Calculated properties

* double perovskite RuHoSr₂O₆: r²SCAN vibrational Helmholtz free energy at 50 K 56 meV/atom, vibrational Helmholtz free energy at 100 K 54 meV/atom, vibrational Helmholtz free energy at 200 K 42 meV/atom, vibrational Helmholtz free energy at 298 K 22 meV/atom, vibrational Helmholtz free energy at 600 K -77 meV/atom, vibrational Helmholtz free energy at 1000 K -265 meV/atom
* tetragonal Rh₄TiHfMg₂ in P4/mmm: r²SCAN absorptive part of the interband relative permittivity at 3 eV 15, absorptive part of the interband relative permittivity at 5 eV 12